Calculated properties

According to Boltzmann equation in the hybrid HSE06, rhombohedral SrGa$_2$Sb$_2$O$_7$ [R32, No. 155] has a mean width of the phonons, as a share of their frequency, at 300 K by the Boltzmann equation in HSE06 of 22.24 %.